Q: What does r2SCAN meta-GGA give for La3Rh4In7 in C2/m?
A: The hull distance is 58 meV/atom, the atomisation energy per atom is 4.27 eV atom⁻¹, the density of states at the Fermi level is 0.50 per eV per atom, the band value of the electronic specific heat coefficient is 16.5 mJ/(mol K²) and the density is 8.54 g/cm^3.

Task: estimate the r2SCAN meta-GGA result for the V-Ru-Ir compound V₂Ru₃Ir₃ in P6̄m2.
Answer: hull distance 20 meV/atom, atomisation energy per atom 6.56 eV atom⁻¹, density of states at the Fermi level 1.02 per eV per atom, band value of the electronic specific heat coefficient 19.36 mJ/(mol K²), density 14.99 g/cm^3 and formation energy per atom including spin-orbit coupling -0.359 eV atom⁻¹

Task: estimate the r2SCAN meta-GGA result for the Pu-Ag-Ga compound PuAgGa in P6̄m2.
Answer: hull distance 0.0 meV/atom, atomisation energy per atom 3.34 eV atom⁻¹, density of states at the Fermi level 0.63 per eV per atom, band value of the electronic specific heat coefficient 4.47 mJ/(mol K²), density 11.32 g/cm^3 and formation energy per atom including spin-orbit coupling -0.341 eV atom⁻¹

Q: What does r2SCAN+rVV10 give for Ca2Cu in Pnma?
A: The hull distance is 0.0 meV/atom, the atomisation energy per atom is 2.92 eV atom⁻¹, the density of states at the Fermi level is 0.70 per eV per atom, the band value of the electronic specific heat coefficient is 4.98 mJ/(mol K²) and the density is 2.64 g/cm^3.

Q: What does r2SCAN meta-GGA give for the Y-Ag compound Y₃Ag₂ in P4/mmm?
A: The hull distance is 20 meV/atom, the atomisation energy per atom is 3.86 eV atom⁻¹, the density of states at the Fermi level is 0.65 per eV per atom, the band value of the electronic specific heat coefficient is 7.70 mJ/(mol K²) and the density is 6.18 g/cm^3.

Task: estimate the PBEsol+DMFT result for VMoP₂ (vanadium molybdenum phosphide) in Pmm2 ((3+3) SL).
Answer: γ 6.492 mJ/(mol K²)

Q: What does r2SCAN meta-GGA give for LiAg₃Ir₂O₆ (lithium silver iridium oxide) in C2/m?
A: The phonon contribution to the entropy (T = 50 K) is 35 J/(mol K), the phonon contribution to the entropy (T = 100 K) is 97 J/(mol K), the phonon contribution to the entropy (T = 200 K) is 209 J/(mol K), the phonon contribution to the entropy (T = 298 K) is 298 J/(mol K), the phonon contribution to the entropy (T = 600 K) is 484 J/(mol K) and the phonon contribution to the entropy (T = 1000 K) is 631 J/(mol K).

Task: estimate the r2SCAN+rVV10 result for BaSr₃Sb₂O in I4mm.
Answer: phonon contribution to the entropy (T = 50 K) 44.8 J/(mol K), phonon contribution to the entropy (T = 100 K) 119.0 J/(mol K), phonon contribution to the entropy (T = 200 K) 221.9 J/(mol K), phonon contribution to the entropy (T = 298 K) 287.0 J/(mol K), phonon contribution to the entropy (T = 600 K) 406.7 J/(mol K) and phonon contribution to the entropy (T = 1000 K) 494.9 J/(mol K)

Task: estimate the r2SCAN meta-GGA result for the Y-Pt-Zn compound YPt₃Zn₂ in P6/mmm.
Answer: hull distance 54 meV/atom, atomisation energy per atom 4.88 eV atom⁻¹, density of states at the Fermi level 0.43 per eV per atom, band value of the electronic specific heat coefficient 6.12 mJ/(mol K²), density 12.87 g/cm^3 and formation energy per atom including spin-orbit coupling -0.844 eV atom⁻¹

Q: What does r2SCAN+rVV10 give for silicon monoselenide (SiSe) in Cmc2₁?
A: The phonon contribution to the entropy (T = 50 K) is 9.0 J/(mol K), the phonon contribution to the entropy (T = 100 K) is 22.6 J/(mol K), the phonon contribution to the entropy (T = 200 K) is 44.0 J/(mol K), the phonon contribution to the entropy (T = 298 K) is 60.2 J/(mol K), the phonon contribution to the entropy (T = 600 K) is 92.2 J/(mol K) and the phonon contribution to the entropy (T = 1000 K) is 117.0 J/(mol K).

Task: estimate the r2SCAN meta-GGA result for the V-W-Cr compound V₃W₆Cr₂ in C2/m.
Answer: hull distance 74 meV/atom, atomisation energy per atom 6.26 eV atom⁻¹, density of states at the Fermi level 0.43 per eV per atom, band value of the electronic specific heat coefficient 11.1 mJ/(mol K²), density 14.02 g/cm^3 and formation energy per atom including spin-orbit coupling 0.008 eV atom⁻¹

Task: estimate the PBEsol+DMFT result for the Ru-Cu-Al compound RuCuAl₄ in C2/m (uniaxial [100] strain of -3%).
Answer: γ 2.964 mJ/(mol K²)

Task: estimate the r2SCAN+rVV10 result for Rb3I2Cl in P-3m1.
Answer: heat capacity C_v at 50 K 104.4 J/(mol K), heat capacity C_v at 100 K 135.6 J/(mol K), heat capacity C_v at 200 K 145.8 J/(mol K), heat capacity C_v at 298 K 148.2 J/(mol K), heat capacity C_v at 600 K 149.4 J/(mol K) and heat capacity C_v at 1000 K 149.4 J/(mol K)

Q: What does PBEsol+DMFT give for the Ti-Co-Cu compound Ti₂Co₃Cu in R3̄m?
A: The γ is 31.878 mJ/(mol K²).

Q: What does r2SCAN meta-GGA give for NiIrGe2 in Pmc21?
A: The hull distance is 27 meV/atom, the atomisation energy per atom is 5.19 eV atom⁻¹, the density of states at the Fermi level is 0.29 per eV per atom, the band value of the electronic specific heat coefficient is 2.72 mJ/(mol K²), the density is 11.36 g/cm^3 and the formation energy per atom including spin-orbit coupling is -0.299 eV atom⁻¹.

Task: estimate the r2SCAN+rVV10 result for TlCuSnTe₃ (thallium copper tin telluride) in P2₁/m.
Answer: hull distance 35 meV/atom, atomisation energy per atom 3.12 eV atom⁻¹, density of states at the Fermi level 0.39 per eV per atom, band value of the electronic specific heat coefficient 5.46 mJ/(mol K²), density 7.03 g/cm^3 and formation energy per atom including spin-orbit coupling -0.186 eV atom⁻¹

Q: What does PET-OMat, harmonic, on a structure that the potential relaxed and DFT didn't give for CuAuCrO₅ (copper gold chromium oxide) in Cmme?
A: The upper edge divided by lower edge of the lowest-frequency gap in the phonon spectrum computed with a machine-learning force field (1 without a gap) is 1.03, the ZPE (MLIP) is 67.3 meV/atom and the vibrational entropy at 298 K from a machine-learning potential is 169.6 J/(mol K).

Q: What does r2SCAN meta-GGA give for the Sr-Cu-Au compound Sr₄Cu₂Au₅ in P2/m?
A: The hull distance is 74 meV/atom, the atomisation energy per atom is 3.51 eV atom⁻¹, the density of states at the Fermi level is 0.29 per eV per atom, the band value of the electronic specific heat coefficient is 7.6 mJ/(mol K²), the density is 8.79 g/cm^3 and the formation energy per atom including spin-orbit coupling is -0.584 eV atom⁻¹.

Task: estimate the r2SCAN meta-GGA result for InAl₃(BO₃)₄ in R32.
Answer: heat capacity C_v at 50 K 18 J/(mol K), heat capacity C_v at 100 K 76 J/(mol K), heat capacity C_v at 200 K 204 J/(mol K), heat capacity C_v at 298 K 288 J/(mol K), heat capacity C_v at 600 K 412 J/(mol K) and heat capacity C_v at 1000 K 462 J/(mol K)

Q: What does r2SCAN meta-GGA give for the Sc-Ru-Ga compound Sc₂Ru₄Ga₃ in C2/m?
A: The hull distance is 43 meV/atom, the atomisation energy per atom is 5.14 eV atom⁻¹, the density of states at the Fermi level is 0.35 per eV per atom, the band value of the electronic specific heat coefficient is 7.38 mJ/(mol K²) and the density is 8.58 g/cm^3.

Q: What does r2SCAN meta-GGA give for the Zr-Nb-Zn compound Zr₅NbZn₄ in P4/mmm?
A: The hull distance is 29 meV/atom, the atomisation energy per atom is 4.31 eV atom⁻¹, the density of states at the Fermi level is 0.67 per eV per atom, the band value of the electronic specific heat coefficient is 15.9 mJ/(mol K²) and the density is 7.14 g/cm^3.

Task: estimate the r2SCAN+rVV10 result for K3OCl in Pnma.
Answer: heat capacity C_v at 50 K 51.5 J/(mol K), heat capacity C_v at 100 K 88.0 J/(mol K), heat capacity C_v at 200 K 112.0 J/(mol K), heat capacity C_v at 298 K 118.5 J/(mol K), heat capacity C_v at 600 K 123.0 J/(mol K) and heat capacity C_v at 1000 K 124.0 J/(mol K)

Task: estimate the r2SCAN meta-GGA result for the W-Mo compound W₂Mo in C2/m.
Answer: hull distance 10 meV/atom, atomisation energy per atom 7.18 eV atom⁻¹, density of states at the Fermi level 0.42 per eV per atom, band value of the electronic specific heat coefficient 2.94 mJ/(mol K²), density 16.21 g/cm^3 and formation energy per atom including spin-orbit coupling 0.011 eV atom⁻¹

Q: What does r2SCAN meta-GGA give for hafnium germanate (HfGeO4) in Pmmm?
A: The lowest zone-center optical phonon frequency (negative if imaginary) is 57.84 cm-1, the mean coefficient of linear thermal expansion at T = 300 K is 4.088 ×10⁻⁶ K⁻¹, the Grüneisen parameter at 300 K is 1.005, the molar heat capacity at constant pressure and 300 K is 111.60 J/(mol K) and the 298.15 K entropy is 109.80 J/(mol K).